At the r²SCAN level, AgCuZnGeTe4 (I-4) shows a phonon mean-free-path at a normalised accumulated thermal conductivity of 0.5 at 300 K (Peierls–Boltzmann equation, r²SCAN) of 88.9 nm and a 4-phonon to total scattering rate ratio for heat-carrying modes (phonon BTE, r2SCAN, 300 K) of 17.2 %.